Simulation summary

YGe2 (P6/mmm, #191) by HSE06 => volume of the unit cell 64.60 Å³, number of formula units Z 1, volume per atom 21.53 Å³
BiOS (I4/mmm, #139) by r²SCAN+D4 => volume of the unit cell (Z = 4) 224.0 Å³
InAgSi2O6 (I-42m) by PBE => volume of the unit cell (20 atoms) 189.5 Å³
GePtS3Se (C2/m, #12) by PET-OMAD-S (machine-learned potential) => volume of the unit cell 485.7 Å³, number of atoms in the cell 24
InAl2N3 (P3m1, #156) by PET-OMAD-S+D3(BJ) (machine-learned potential) => volume of the unit cell 71.16 Å³, number of formula units Z 1
ZnB2GeO6 (R-3) by AM05 => volume of the unit cell (hexagonal axes, Z = 3) 265.3 Å³
NiPtTaTe2 (Pnma, #62) by r²SCAN+rVV10 => volume of the unit cell 419.6 Å³, number of formula units Z 4
Co6TiSi4 (P-6m2, #187) by PBEsol => volume of the unit cell (11 atoms) 124.6 Å³